DFT results

[PET-OMat-S (machine-learned potential)] nickeline (NiAs), (0001)-plane biaxial strain: +2%, cell clamped out of plane: elastic strain energy = 9.688 meV per atom, average in-plane stress (tensile positive) = 4.925 GPa
[SevenNet-0 (machine-learned potential)] rock-salt MgS in Fm-3m, uniaxial [001] strain of +2%: elastic strain energy = 1.359 meV per atom, uniaxial stress (tension positive) = 1.179 GPa
[RPBE] Mo2SSe3, isolated sheet, uniaxially strained by +4% along a shortest lattice vector: elastic strain energy = 14.06 meV per atom, uniaxial stress (tension positive) = 3.455 N/m
[rigid-ion Morse (force field)] cassiterite (SnO2), uniaxial [001] strain of +0.5%: elastic strain energy = 0.329 meV per atom, uniaxial stress (tension positive) = 1.749 GPa
[WC] monoclinic Al2GaIn2P5 in Cm, (010)-plane biaxial strain: -2%: elastic strain energy = 8.624 meV per atom, average in-plane stress (tensile positive) = -3.094 GPa
[SevenNet-0 (machine-learned potential)] tetragonal AlNaSi in P4/nmm, (001)-plane biaxial strain: +2%: elastic strain energy = 3.122 meV per atom, average in-plane stress (tensile positive) = 1.155 GPa
[Stillinger-Weber (force field)] zinc-blende CdTe in F-43m, (001)-plane biaxial strain: +2.4%: elastic strain energy = 7.333 meV per atom, average in-plane stress (tensile positive) = 1.409 GPa
[r2SCAN] rhombohedral GaBAs2 in R3m, (0001)-plane biaxial strain: +0.8%: elastic strain energy = 1.488 meV per atom, average in-plane stress (tensile positive) = 1.619 GPa